DFT-r2SCAN gives Pr4Na2O2Cl9 in P2_1/m, monoclinic an O rms displacement from equilibrium along a, ⟨u_a²⟩^(1/2), at 298 K of 0.102 Å, an rms vibrational amplitude of O in the b direction at 298 K of 0.091 Å, an rms displacement of O along c at 298 K of 0.101 Å, a Cl rms displacement from equilibrium along a, ⟨u_a²⟩^(1/2), at 298 K of 0.148 Å, an rms vibrational amplitude of Cl in the b direction at 298 K of 0.146 Å and an rms displacement of Cl along c at 298 K of 0.134 Å.
DFT-r2SCAN predicts that the Ca-Au-In compound CaAuIn4 in Cmcm, orthorhombic has a bare conduction-electron plasma energy E_p of 4.65 eV, an unscreened plasma energy (minimum over polarisation directions) of 4.24 eV, an energy of the lowest plasmon mode of 11.24 eV, a LSPR quality factor −ε′/ε″ (λ = 633 nm) of 0.61, a solar-weighted absorptance of an optically thick sample of 28 % and a visible light transmission (VLT) through a 10 nm film of 17 %.
r2SCAN+rVV10 predicts that P63/mcm Hf5Ge3(10-10) on P63/mmc Al5C3N(0001) (remark: this method failed a lab check: work of separation) has an ideal work of separation (W_sep) of 1.86 J/m².
r2SCAN+rVV10 predicts that TcCs2Br2Cl4 in C2/m, monoclinic has a theoretical direct band gap of 2.09 eV.
PBEsol on HSE06 bands with spin–orbit coupling predicts that electrons in cristobalite-like GeSe2 in I-42d has a highest phonon energy ħω_max of 39 meV.
r2SCAN+rVV10 gives W(110) deposited on MgWO4(010) a metal–substrate distance of 1.65 Å.
DFT-r2SCAN predicts that lanthanum iridium silicide (LaIr3Si2) in Imma, orthorhombic has an interband contribution to ε_2 at 3 eV of 13 and an interband contribution to ε_2 at 5 eV of 9.0.
optB86b-vdW gives PbGeS2 in Pmc2_1, orthorhombic a crystal density of 6.15 g/cc and an energy relative to competing phases of 11 meV/atom.
r2SCAN+rVV10 predicts that Ba8As3NI4 in R-3m, rhombohedral has an electric field gradient V_zz at As of 3.00 ×10²¹ V/m², an EFG asymmetry parameter η at the As site of 0.92, a magnitude of the As quadrupole coupling constant of 22.6 MHz, a highest As NQR frequency of 12.8 MHz, an electric field gradient V_zz at N of 0.61 ×10²¹ V/m² and an EFG asymmetry parameter η at the N site of 0.00.
DFT-HSE06 predicts that mercury vanadium chloride (Hg2V3Cl8) in C2/m, monoclinic has a theoretical single-spin-channel band gap of 1.79 eV.
PBEsol+DMFT predicts that the Co-Cu compound Co3Cu5 in P2/m, monoclinic has a largest paramagnetic-state d-shell local moment at long times of 1.054 μ_B, a largest instantaneous d-electron local moment of 1.646 μ_B and a mass enhancement m*/m of 2.909.
BLYP gives cubic antiperovskite Ni3MgC a ΔH_f of -0.14 eV atom⁻¹.
r2SCAN+rVV10 gives Cs3SbS4 in Pnma a mean Bader basin volume V_Bader of Cs of 38.7 Å3, a mean Bader basin volume V_Bader of Sb of 18.7 Å3 and a mean Bader basin volume V_Bader of S of 37.5 Å3.
r2SCAN+U gives nickel rhodium tantalum oxide (NiRhTaO6) in P4_2nm, tetragonal (remark: without LO-TO splitting) a top zone-centre optical mode of 819 cm⁻¹.
r2SCAN+rVV10 shifted to the HSE06 gap gives cesium lithium lead bromide (CsLiPbBr4) in P2_1/m, monoclinic a refractive index along the b axis at 589 nm of 1.96, a refractive index at 589 nm for light polarized almost perpendicular to the bc plane of 2.01 and a refractive index at 3° from [001] at a wavelength of 589 nm of 2.06.
PET-OMAD-S (machine-learned potential) predicts that Cu3In in Pm-3m (on the lattice of Ag3In) (remark: without LO-TO splitting) has a top zone-centre optical mode of 101 cm⁻¹.